Simulation summary

According to HISS, Zr3Pt2LiZn3 [P-62m] has a density of states within about 0.2 eV of the Fermi level of 0.399 states/eV per atom. According to r2SCAN, a tetragonal Rh₅Hf₄Sc(1 1 0) slab [P4/mmm] (thickness t = 6.9 Å) has a density of states within about 0.2 eV of the Fermi level of 0.579 states/eV per atom. According to vdW-DF3-opt1, a tetragonal CuTa(1 1 0) slab [P4/nmm] (thickness t = 7.9 Å) has a density of states within about 0.2 eV of the Fermi level of 0.852 states/eV per atom. According to PBEsol, IrPt [I41/amd] has a density of states within about 0.2 eV of the Fermi level of 1.145 states/eV per atom and a mean Fermi velocity of 4.481 10⁵ m/s. At the r2SCAN level, tetragonal NiPt₂Ta [I4/mmm] (+1% uniaxial deformation along [001]) shows a density of states within about 0.2 eV of the Fermi level of 0.400 states/eV per atom, a mean Fermi velocity of 5.119 10⁵ m/s, an energy relative to the unstrained cell of 1.165 meV/atom and a uniaxial stress, positive in tension of 2.614 GPa. At the r²SCAN+SOC level, Pt3Ag5 [Cmmm] shows a density of states within about 0.2 eV of the Fermi level of 0.464 states/eV per atom. At the AM05+U level, orthorhombic strontium molybdate(IV) (SrMoO₃) [Imma] (shear strain of +4.5% between the [100] and [001] directions) (remark: doubtful) shows a density of states within about 0.2 eV of the Fermi level of 0.401 states/eV per atom. At the r2SCAN level, trigonal Ga₄PSb₃ [P3m1] shows a density of states within about 0.2 eV of the Fermi level of 0.035 states/eV per atom. According to LDA, orthorhombic SnAg [Cmmm] (remark: doubtful) has a density of states within about 0.2 eV of the Fermi level of 0.414 states/eV per atom. At the HSE06 level, orthorhombic Ga₃La₂C [Imm2] shows a density of states within about 0.2 eV of the Fermi level of 0.351 states/eV per atom. According to r²SCAN-L, tetragonal indium bismuthide (InBi) [P4/nmm] (+2.4% (001) biaxial strain) (remark: doubtful: the result may have an error that comes from the set-up or the analysis) has a density of states within about 0.2 eV of the Fermi level of 0.474 states/eV per atom and a mean Fermi velocity of 8.237 10⁵ m/s. According to PBEsol+D3(BJ)-ATM, Heusler SnPd₂Hf [Fm3̄m] has a density of states within about 0.2 eV of the Fermi level of 0.393 states/eV per atom and a mean Fermi velocity of 5.302 10⁵ m/s. At the r²SCAN+D3(BJ)-ATM level, orthorhombic GaCu₅ [Cmmm] shows a density of states within about 0.2 eV of the Fermi level of 0.303 states/eV per atom. According to HSE12s, orthorhombic NbTa₂AsB₂ [Amm2] (remark: doubtful: this method may have relaxed the cell to another structure than the given one) has a density of states within about 0.2 eV of the Fermi level of 0.402 states/eV per atom. According to r2SCAN, orthorhombic PtTa [Cmcm] (+1.5% (010) biaxial strain) has a density of states within about 0.2 eV of the Fermi level of 0.731 states/eV per atom, a mean Fermi velocity of 3.469 10⁵ m/s, an energy relative to the unstrained cell of 8.750 meV/atom and a mean in-plane stress, positive in tension of 5.604 GPa. According to PBEsol, hexagonal InZr₂ [P6₃/mmc] has a density of states within about 0.2 eV of the Fermi level of 1.083 states/eV per atom, a shear modulus (Hill average) of 50.85 GPa, a Young's modulus (Hill average) of 131.9 GPa, an elastic constant C11 of 182.2 GPa, an elastic constant C12 of 97.09 GPa and an elastic constant C13 of 51.59 GPa.